Simulation summary

| crystal | symmetry | system | functional | remark | result |
|---|---|---|---|---|---|
| Sn0.879Zr0.121Se2 | No. 164 | random solid solution | r2SCAN+rVV10 | - | E_mix 22.2 meV per atom; mixing enthalpy interaction parameter 0.624 eV per shared site; calculated density 5.73 g cm⁻³; relative volume of mixing ΔV_mix/V_Vegard 0.6 % |
| C12H17N3O7 | No. 2 | - | r2SCAN+rVV10 shifted to the HSE06 gap | - | refractive index at 589 nm in a direction 44° from the a axis 1.49; index of refraction at 589 nm for light polarized 62° from the c-axis 1.85; index of refraction at 589 nm for light polarized 30° from the c-axis 2.18 |
| MgZrN2 | No. 141 | - | DFT-r2SCAN | - | average LO phonon energy 81 meV |
| Sc4Pt5Zn | No. 123 | - | DFT-r2SCAN | - | real dielectric function ε1(633 nm) -6.4; absorptive part ε2 of the complex permittivity for 633 nm light 9.0 |
| HP-RbB3O5 | - | - | r2SCAN shifted to the HSE06 gap | - | direct absorption onset at α = 1 μm⁻¹ 8.48 eV; calculated optical absorption onset relative to Eg 0.87 eV; direct absorption onset at α = 10 μm⁻¹ 9.11 eV; direct absorption coefficient at 589 nm 0.00 per μm; ideal solar cell efficiency for a 0.5 μm thick absorber with direct absorption only 0.0 % |
| Fe3Al(111)/SrIn2P2(0001) contact | - | - | r2SCAN+rVV10 with HSE06 band edges | this method failed a lab check: a barrier's change between two metals on one substrate | electron Schottky barrier 0.61 eV; hole Schottky barrier 0.39 eV |
| LiTlNiF6 | P42nm | - | r2SCAN+U | - | F 2p orbital occupancy per atom 5.7; F 2p-band center vs. VBM (occupied states) -2.56 eV |
| ZrSe2/HfS2 vdW heterojunction | - | - | r2SCAN+rVV10 with HSE06 band edges | this method failed a lab check: barrier for holes | valence band step from ZrSe2 to HfS2 -0.873 eV |
| Ag3Mn2Cl8 | C2/m | - | r2SCAN+U+rVV10 | - | E_form -1.03 eV atom⁻¹ |
| Pr2Ta2O7Cl2 | No. 12 | - | DFT-r2SCAN | - | hole–LO-phonon Fröhlich coupling αh 4.49; hole-polaron binding energy Eb 319 meV; average LO phonon energy 67 meV |
| LaSi3N5 | P212121 | - | DFT-r2SCAN | - | electron effective mass 3.70 m_0 |
| K2NiF4-type Ca2GeO4 | - | - | DFT-r2SCAN | - | electron Fröhlich coupling constant 2.13; electron polaron binding energy 151 meV; electron polaron effective mass 0.68 m_0; hole–LO-phonon Fröhlich coupling αh 4.10; hole-polaron binding energy Eb 297 meV; average LO phonon energy 69 meV |
| CmSi3N5 | No. 19 | - | DFT-r2SCAN | - | electron effective mass 45.00 m_0 |
| Hf(0001)/CdCl2(0001) contact | - | - | r2SCAN+rVV10 with HSE06 band edges | this method failed a lab check: a barrier's change between two metals on one substrate | electron Schottky barrier 0.35 eV; hole Schottky barrier 4.51 eV |
| Hf2Ti3VIn2C2 | No. 69 | - | DFT-r2SCAN | - | E_form -0.56 eV atom⁻¹ |
| β-Sr2GeN2 | - | electron carriers | r2SCAN with spin–orbit coupling | The undoped crystal's own electrons and holes change the coefficient by 10 μV/K or more up to 10²⁰ per cm³ at 300 K, up to 10²⁰ at 600 K and up to 10²⁰ at 900 K, and the second set's often at heavier doping and lower temperature too. Those values hang on the overlap, and on giving electrons and holes the same relaxation time. r2SCAN can close a real gap. HSE06 gives these bands a gap of 0.01 eV | S at carrier concentration 1e+18 cm⁻³ and T = 300 K -11 μV K⁻¹; S at carrier concentration 1e+19 cm⁻³ and T = 300 K -22 μV K⁻¹; S at carrier concentration 1e+20 cm⁻³ and T = 300 K -80 μV K⁻¹; S at carrier concentration 1e+21 cm⁻³ and T = 300 K -21 μV K⁻¹ |